First-principles data

Within BLYP, columbite MgNb$_2$O$_6$ is found to have an ion-clamped dielectric constant of 4.79.

MnInZrF$_7$ in Cmcm was studied in r²SCAN+U and HSE06 (remark: has imaginary modes), where its ion-clamped dielectric constant equals 2.64, its refractive index equals 1.62, its optical anisotropy Δn equals 0.023, its sub-gap reflectivity R equals 0.057, its electronic polarizability α$_e$ equals 12.8 Å³ per formula unit and its highest infrared-active longitudinal optical mode frequency equals 590 cm^-1.

Within HSE06, BaSr3O4 in Cmmm is found to have an ion-clamped dielectric constant of 3.46, a refractive index of 1.86, an optical anisotropy Δn of 0.001, a sub-gap reflectivity R of 0.091 and an electronic polarizability α$_e$ of 15.7 Å³ per formula unit.

shimazakiite-4O (Ca$_2$B$_2$O$_5$) was studied in r²SCAN, where its ion-clamped dielectric constant equals 2.77, its ionic part of the relative permittivity equals 4.63, its refractive index equals 1.66, its optical anisotropy Δn equals 0.066, its sub-gap reflectivity R equals 0.062 and its electronic polarizability α$_e$ equals 9.56 Å³ per formula unit.

Bi$_2$Se$_3$ in C2/m was studied in r²SCAN and r²SCAN+rVV10, where its ion-clamped dielectric constant equals 14.5, its ionic part of the relative permittivity equals 30.3, its refractive index equals 3.81, its optical anisotropy Δn equals 0.764, its sub-gap reflectivity R equals 0.341 and its electronic polarizability α$_e$ equals 28.1 Å³ per formula unit. Experimentally, Bi2Se3 (phase not stated) has an electronic permittivity of 29 (in the basal plane, 15 K, infrared reflectance).

Within HSE06, CdC$_{10}$N$_2$H$_8$I$_2$ in Cmmm is found to have an ion-clamped dielectric constant of 3.35, a refractive index of 1.83, an optical anisotropy Δn of 0.239, a sub-gap reflectivity R of 0.086 and an electronic polarizability α$_e$ of 33.3 Å³ per formula unit.

Ca$_2$ZnF$_6$ in P2$_1$/c was studied in r²SCAN, where its ion-clamped dielectric constant equals 2.16, its ionic part of the relative permittivity equals 4.92, its refractive index equals 1.47, its optical anisotropy Δn equals 0.025, its sub-gap reflectivity R equals 0.036 and its electronic polarizability α$_e$ equals 8.24 Å³ per formula unit.

Within r²SCAN and r²SCAN+rVV10, Bi$_2$MgTe$_4$ in R$\bar{3}$m is found to have an ion-clamped dielectric constant of 15.9, an ionic part of the relative permittivity of 32.6, a refractive index of 3.99, an optical anisotropy Δn of 0.512, a sub-gap reflectivity R of 0.359 and an electronic polarizability α$_e$ of 45.3 Å³ per formula unit.

Within r²SCAN and r²SCAN+rVV10, YInSeS in P$\bar{6}$m2 is found to have an ion-clamped dielectric constant of 8.17, an ionic part of the relative permittivity of 25.1, a refractive index of 2.86, an optical anisotropy Δn of 0.172, a sub-gap reflectivity R of 0.232 and an electronic polarizability α$_e$ of 17.9 Å³ per formula unit.

Within HSE06, TaVO4 in I41md is found to have an ion-clamped dielectric constant of 5.07, a refractive index of 2.25, an optical anisotropy Δn of 0.041, a sub-gap reflectivity R of 0.148 and an electronic polarizability α$_e$ of 9.15 Å³ per formula unit.

Within HSE06, trirutile Cr$_2$MoO$_6$ is found to have an ion-clamped dielectric constant of 6.50, a refractive index of 2.55, an optical anisotropy Δn of 0.156, a sub-gap reflectivity R of 0.191 and an electronic polarizability α$_e$ of 14.4 Å³ per formula unit.

La$_2$GaSbO$_7$ in Imma was studied in r²SCAN, where its ion-clamped dielectric constant equals 4.27, its ionic part of the relative permittivity equals 14.9, its refractive index equals 2.07, its optical anisotropy Δn equals 0.031, its sub-gap reflectivity R equals 0.121 and its electronic polarizability α$_e$ equals 18.2 Å³ per formula unit.

Within r²SCAN, CaY$_2$HfO$_6$ in R3 is found to have an ion-clamped dielectric constant of 3.81, an ionic part of the relative permittivity of 10.6, a refractive index of 1.95, an optical anisotropy Δn of 0.052, a sub-gap reflectivity R of 0.104 and an electronic polarizability α$_e$ of 16.1 Å³ per formula unit.

InCrO$_4$F in C2/m was studied in HSE06, where its ion-clamped dielectric constant equals 3.04, its refractive index equals 1.74, its optical anisotropy Δn equals 0.105, its sub-gap reflectivity R equals 0.073 and its electronic polarizability α$_e$ equals 10.5 Å³ per formula unit.

Within r²SCAN, zircon-type LuVO$_4$ in I4$_1$/amd is found to have an ion-clamped dielectric constant of 4.14, an ionic part of the relative permittivity of 7.47, a refractive index of 2.03, an optical anisotropy Δn of 0.179, a sub-gap reflectivity R of 0.116 and an electronic polarizability α$_e$ of 9.34 Å³ per formula unit.

K$_2$V$_3$O$_8$ fresnoite was studied in HSE06, where its ion-clamped dielectric constant equals 3.15, its refractive index equals 1.77, its optical anisotropy Δn equals 0.215, its sub-gap reflectivity R equals 0.078 and its electronic polarizability α$_e$ equals 20.7 Å³ per formula unit.

Within HSE06, C$_4$H$_5$LiO$_6$ in P2$_1$ is found to have an ion-clamped dielectric constant of 2.29, a refractive index of 1.51, an optical anisotropy Δn of 0.099, a sub-gap reflectivity R of 0.042 and an electronic polarizability α$_e$ of 10.5 Å³ per formula unit.

Within HSE06, Ag$_2$Nb$_4$O$_{11}$ in R3c is found to have an ion-clamped dielectric constant of 5.45, a refractive index of 2.34, an optical anisotropy Δn of 0.010, a sub-gap reflectivity R of 0.160 and an electronic polarizability α$_e$ of 29.5 Å³ per formula unit.

Within r²SCAN+U and HSE06, MgSnVF6 in P-31c is found to have an ion-clamped dielectric constant of 2.56, an ionic part of the relative permittivity of 10.7, a refractive index of 1.60, an optical anisotropy Δn of 0.013, a sub-gap reflectivity R of 0.053 and an electronic polarizability α$_e$ of 10.3 Å³ per formula unit.

Ba$_2$P$_2$TeO$_9$ in P$\bar{1}$ was studied in HSE06, where its ion-clamped dielectric constant equals 3.00, its refractive index equals 1.73, its optical anisotropy Δn equals 0.111, its sub-gap reflectivity R equals 0.072 and its electronic polarizability α$_e$ equals 20.6 Å³ per formula unit.

Within HSE06, NiTa2O6 in P42/mnm is found to have an ion-clamped dielectric constant of 4.81, a refractive index of 2.19, an optical anisotropy Δn of 0.101, a sub-gap reflectivity R of 0.139 and an electronic polarizability α$_e$ of 13.6 Å³ per formula unit.

Cu(C$_4$H$_4$N$_2$)(SCN) in P2$_1$ was studied in r²SCAN and r²SCAN+rVV10, where its ion-clamped dielectric constant equals 3.80, its ionic part of the relative permittivity equals 0.81, its refractive index equals 1.95, its optical anisotropy Δn equals 0.470, its sub-gap reflectivity R equals 0.104 and its electronic polarizability α$_e$ equals 18.1 Å³ per formula unit.

Na$_3$AgS$_2$ in Ibam was studied in r²SCAN, where its ion-clamped dielectric constant equals 3.80, its ionic part of the relative permittivity equals 2.61, its refractive index equals 1.95, its optical anisotropy Δn equals 0.025, its sub-gap reflectivity R equals 0.104 and its electronic polarizability α$_e$ equals 15.9 Å³ per formula unit.

In$_3$PO$_4$ in P6$_3$ was studied in HSE06, where its ion-clamped dielectric constant equals 6.40, its refractive index equals 2.53, its optical anisotropy Δn equals 0.441, its sub-gap reflectivity R equals 0.188 and its electronic polarizability α$_e$ equals 22.3 Å³ per formula unit.

Ba2La2Se5 in Cmce was studied in HSE06, where its ion-clamped dielectric constant equals 6.28, its refractive index equals 2.51, its optical anisotropy Δn equals 0.099, its sub-gap reflectivity R equals 0.184 and its electronic polarizability α$_e$ equals 41.4 Å³ per formula unit.

C$_{24}$H$_{20}$BCs in I$\bar{4}$2m was studied in r²SCAN and r²SCAN+rVV10, where its ion-clamped dielectric constant equals 2.69, its ionic part of the relative permittivity equals 0.22, its refractive index equals 1.64, its optical anisotropy Δn equals 0.018, its sub-gap reflectivity R equals 0.059 and its electronic polarizability α$_e$ equals 43.4 Å³ per formula unit.

AgBiSF$_2$ in Cmcm was studied in HSE06, where its ion-clamped dielectric constant equals 4.60, its refractive index equals 2.15, its optical anisotropy Δn equals 0.187, its sub-gap reflectivity R equals 0.133 and its electronic polarizability α$_e$ equals 12.8 Å³ per formula unit.

K(IF$_5$)$_2$(HF$_2$) in I4/mcm was studied in HSE06, where its ion-clamped dielectric constant equals 2.07, its refractive index equals 1.44, its optical anisotropy Δn equals 0.044, its sub-gap reflectivity R equals 0.033 and its electronic polarizability α$_e$ equals 16.0 Å³ per formula unit.

Tl$_2$Mn(H$_2$P$_2$O$_7$)$_2$·2H$_2$O in P$\bar{1}$ was studied in r²SCAN+U and HSE06, where its ion-clamped dielectric constant equals 2.55, its ionic part of the relative permittivity equals 5.63, its refractive index equals 1.60, its optical anisotropy Δn equals 0.039, its sub-gap reflectivity R equals 0.053 and its electronic polarizability α$_e$ equals 30.9 Å³ per formula unit.

Ag$_2$ZnF$_4$ in Pbam was studied in r²SCAN, where its ion-clamped dielectric constant equals 3.22, its ionic part of the relative permittivity equals 6.58, its refractive index equals 1.79, its optical anisotropy Δn equals 0.017, its sub-gap reflectivity R equals 0.081 and its electronic polarizability α$_e$ equals 9.33 Å³ per formula unit.

Ca$_2$AsPO$_7$ in Cm was studied in HSE06, where its ion-clamped dielectric constant equals 2.67, its refractive index equals 1.63, its optical anisotropy Δn equals 0.032, its sub-gap reflectivity R equals 0.058 and its electronic polarizability α$_e$ equals 12.8 Å³ per formula unit.

Within r²SCAN, CsBF$_4$ in Pnma is found to have an ion-clamped dielectric constant of 1.88, an ionic part of the relative permittivity of 2.88, a refractive index of 1.37, an optical anisotropy Δn of 0.005, a sub-gap reflectivity R of 0.025 and an electronic polarizability α$_e$ of 5.77 Å³ per formula unit. As measured, CsBF4 (Pnma) has a refractive index of 1.36 (barite type, at 589 nm, single value).